Calculated properties

formula & symmetry & theory & electronic heat capacity coefficient γel (r2SCAN functional) [mJ/(mol K²)] \\
\hline
Sc4Zn3Ga & R-3m, no. 166 & r²SCAN with the coupling to phonons & 17.46 \\
Ti3VSi4 & Pm, no. 6 & r²SCAN with the coupling to phonons & 13.37 \\
LaNbSi3 & P6_3/mmc, no. 194 & r²SCAN with the coupling to phonons & 12.74 \\
Mg4B7F & P-3m1, no. 164 & r²SCAN with the coupling to phonons & 8.11 \\
La2Ni4ZnSi3 & P-4m2 & r²SCAN with the coupling to phonons & 16.70 \\
Hf3ZrN4 & Pm-3m & r²SCAN with the coupling to phonons & 10.94 \\
Zr2Ni12P7 & P-6, no. 174 & r²SCAN with the coupling to phonons & 21.25 \\
Cu4Se5S & Pmmn, no. 59 & r²SCAN with the coupling to phonons & 27.98 \\
NiPd2Sn4 & C2/m, no. 12 & r²SCAN with the coupling to phonons & 6.81 \\
Hf4ZnN2 & Cmcm & r²SCAN with the coupling to phonons & 5.50 \\
In11S16 & P-4m2, no. 115 & r²SCAN with the coupling to phonons & 13.52 \\
ThPtGa & P-62m & r²SCAN with the coupling to phonons & 3.66 \\
YAu2Si2 & I4/mmm, no. 139 & r²SCAN with the coupling to phonons & 4.05 \\